Simulation summary

According to r2SCAN+rVV10, LiNO2·H2O (P2_1/c) has an isochoric heat capacity (50 K) of 19.6 J/(mol K), an isochoric heat capacity (100 K) of 47.6 J/(mol K), an isochoric heat capacity (200 K) of 79.8 J/(mol K), an isochoric heat capacity (298 K) of 98.7 J/(mol K), an isochoric heat capacity (600 K) of 130.9 J/(mol K) and an isochoric heat capacity (1000 K) of 149.1 J/(mol K).
At the r²SCAN level, Ca1 Cu1 Ga2 (Cmcm) shows an energy above hull of 21 meV/atom, a cohesive energy of 3.34 eV/atom, a states at Fermi level of 0.28 per eV per atom, an unenhanced Sommerfeld coefficient of 2.64 mJ/(mol K²) and a density of 5.46 g/cm³.
At the r²SCAN level, Cd2 O1 S1 (P3m1) shows an energy above hull of 139 meV/atom, a cohesive energy of 2.88 eV/atom, a states at Fermi level of 0.01 per eV per atom, an unenhanced Sommerfeld coefficient of 0.08 mJ/(mol K²) and a density of 5.53 g/cm³.
At the r²SCAN level, Mo4 Nb1 W5 (P4/mmm) shows an energy above hull of 25 meV/atom, a cohesive energy of 6.90 eV/atom, a states at Fermi level of 0.46 per eV per atom, an unenhanced Sommerfeld coefficient of 11.0 mJ/(mol K²), a density of 14.51 g/cm³ and a formation energy with spin-orbit coupling of -0.013 eV/atom.
At the r²SCAN level, Am2 Ge2 O7 (Fd-3m) shows a vibrational entropy (50 K) of 16 J/(mol K), a vibrational entropy (100 K) of 55 J/(mol K), a vibrational entropy (200 K) of 141 J/(mol K), a vibrational entropy (298 K) of 217 J/(mol K), a vibrational entropy (600 K) of 383 J/(mol K) and a vibrational entropy (1000 K) of 517 J/(mol K).
According to r²SCAN, NiCu2Al2 (C2/c) has an energy above hull of 76 meV/atom, a cohesive energy of 4.26 eV/atom, a states at Fermi level of 0.33 per eV per atom, an unenhanced Sommerfeld coefficient of 3.85 mJ/(mol K²) and a density of 6.53 g/cm³.
At the PBEsol+DMFT level, TaTiW6 (Cmmm) shows an electronic heat capacity coefficient γ of 11.008 mJ/(mol K²).
According to a learned potential, harmonic, at constant volume, without any electrons' part, on a structure that the potential relaxed and DFT didn't, Ge2 N4 Sn1 (R-3m) has a harmonic heat capacity at 298 K by a learned potential of 117.6 J/(mol K).
At the r2SCAN+U level, Sr10FeRu4O20 (I4/m) shows a vibrational entropy (50 K) of 56 J/(mol K), a vibrational entropy (100 K) of 228 J/(mol K), a vibrational entropy (200 K) of 570 J/(mol K), a vibrational entropy (298 K) of 844 J/(mol K), a vibrational entropy (600 K) of 1393 J/(mol K) and a vibrational entropy (1000 K) of 1824 J/(mol K).
According to r2SCAN, quasi-harmonic to first order, at constant pressure, with the electrons' part, if any, zinc-blende GaP (F-43m) has a heat capacity at constant pressure at 300 K by r2SCAN of 43.6 J/(mol K). Experimentally, it has a heat capacity of 43.8 J/(mol K) (cubic).
At the PBEsol+DMFT level, Pt1 Rh2 Zn1 (Cmmm) shows an electronic heat capacity coefficient γ of 9.928 mJ/(mol K²).
At the r²SCAN level, Gd5 In3 O1 (I4/mcm) shows a vibrational entropy (50 K) of 70.2 J/(mol K), a vibrational entropy (100 K) of 172.8 J/(mol K), a vibrational entropy (200 K) of 306.9 J/(mol K), a vibrational entropy (298 K) of 390.6 J/(mol K), a vibrational entropy (600 K) of 544.5 J/(mol K) and a vibrational entropy (1000 K) of 657.9 J/(mol K).
At the r2SCAN+rVV10 level, Nb2 S4 Se2 Ti1 (R3m) shows an energy above hull of 78 meV/atom, a cohesive energy of 5.21 eV/atom, a states at Fermi level of 0.33 per eV per atom, an unenhanced Sommerfeld coefficient of 6.93 mJ/(mol K²) and a density of 4.65 g/cm³.
At the r²SCAN level, Pd2 Sn3 Y3 (P-62m) shows an energy above hull of 77 meV/atom, a cohesive energy of 4.67 eV/atom, a states at Fermi level of 0.46 per eV per atom, an unenhanced Sommerfeld coefficient of 8.80 mJ/(mol K²), a density of 7.38 g/cm³ and a formation energy with spin-orbit coupling of -0.877 eV/atom.
At the PBEsol+DMFT level, Pd2 Sn1 Ti2 (R-3m) shows an electronic heat capacity coefficient γ of 22.400 mJ/(mol K²).
According to PBEsol+DMFT, Mn1 Nb2 (I4/mcm) has an electronic heat capacity coefficient γ of 14.445 mJ/(mol K²).
At the r2SCAN+U level, Mn1 O8 Pb1 S2 (P4_32_12) shows an isochoric heat capacity (50 K) of 58 J/(mol K), an isochoric heat capacity (100 K) of 110 J/(mol K), an isochoric heat capacity (200 K) of 166 J/(mol K), an isochoric heat capacity (298 K) of 202 J/(mol K), an isochoric heat capacity (600 K) of 259 J/(mol K) and an isochoric heat capacity (1000 K) of 282 J/(mol K).
At the r²SCAN level, Cr5FeIr6 (Immm) shows an energy above hull of 0.0 meV/atom, a cohesive energy of 5.66 eV/atom, a states at Fermi level of 0.92 per eV per atom, an unenhanced Sommerfeld coefficient of 26.0 mJ/(mol K²), a density of 15.06 g/cm³ and a formation energy with spin-orbit coupling of -0.254 eV/atom.
According to r²SCAN, BaCaSn3 (P42/mmc) has an energy above hull of 70 meV/atom, a cohesive energy of 3.43 eV/atom, a states at Fermi level of 0.33 per eV per atom, an unenhanced Sommerfeld coefficient of 3.90 mJ/(mol K²), a density of 5.36 g/cm³ and a formation energy with spin-orbit coupling of -0.650 eV/atom.
According to r²SCAN, Y3Sc2Mg (P4/mmm) has an energy above hull of 54 meV/atom, a cohesive energy of 3.67 eV/atom, a states at Fermi level of 0.75 per eV per atom, an unenhanced Sommerfeld coefficient of 10.62 mJ/(mol K²) and a density of 3.67 g/cm³.
At the r2SCAN+U level, Fe1 O6 Ti1 Tl2 (R3) shows an energy above hull of 128 meV/atom, a states at Fermi level of 0.14 per eV per atom, an unenhanced Sommerfeld coefficient of 3.2 mJ/(mol K²), a density of 8.47 g/cm³ and a formation energy with spin-orbit coupling of -1.662 eV/atom.
According to PBEsol+DMFT at 600 K with a fixed double counting, Ni1 Zn4 Zr1 (Pmma) has a magnetic ions' share of the states at the poorer edge of the gap by DMFT, taken as 0 if there is no gap or a wide band sets it of 0.00 % and an electronic heat capacity coefficient by DMFT of 7.14 mJ/(mol K²).
At the PBEsol+DMFT level, Fe4ZnGa3 (R-3m) shows an electronic heat capacity coefficient γ of 75.968 mJ/(mol K²).
According to r²SCAN, Sn1 Ta14 W1 (Cmmm) has an energy above hull of 50 meV/atom, a cohesive energy of 7.68 eV/atom, a states at Fermi level of 1.06 per eV per atom, an unenhanced Sommerfeld coefficient of 40.0 mJ/(mol K²), a density of 16.32 g/cm³ and a formation energy with spin-orbit coupling of -0.017 eV/atom.